At the vdW-DF level, tetragonal LaMn2GeSi (I4mm) shows a cell volume V (Z = 2) of 186.7 Å³ and a volume per atom of 18.67 Å³. At the GGA-PBEsol level, Pb3Zn2SeTe4 (R3m) shows a cell volume V (hexagonal axes) of 1056 Å³, a number of formula units Z of 3 and a volume per atom of 35.21 Å³. According to PET-OMAD-S (machine-learned potential), tetragonal BaAg2TlSe4 (I-42m) has a cell volume V of 428.6 Å³ and a number of atoms in the cell of 16. According to EAM (force field), cubic PtPd6Au (Fm-3m) has a cell volume V of 477.9 Å³, a number of formula units Z of 4 and a volume per atom of 14.94 Å³. At the r2SCAN meta-GGA level, tetragonal Cs2PbSnBr2Cl4 (I4/mmm) shows a cell volume V (Z = 2) of 743.3 Å³ and a volume per atom of 37.17 Å³. At the r2SCAN meta-GGA level, orthorhombic CdSiPAs (I2_12_12_1) shows a cell volume V (16 atoms) of 360.6 Å³. According to HSE06 hybrid DFT, monoclinic Y4Pb3Si5 (C2) has a cell volume V (Z = 2) of 579.4 Å³. According to PET-OMat-S (machine-learned potential), tetragonal SrZn2GaSi (I4mm) has a cell volume V of 200.1 Å³ and a number of formula units Z of 2.